| crystal | space group | theory | remark | formation enthalpy [eV/atom] |
|---|---|---|---|---|
| orthorhombic LaNdZr2O7 | Imma, #74 | r2SCAN | - | -3.77 |
| rhombohedral YScIn2N4 | R3m, #160 | vdW-DF-cx | doubtful: it includes the strain energy of another functional's geometry | -1.17 |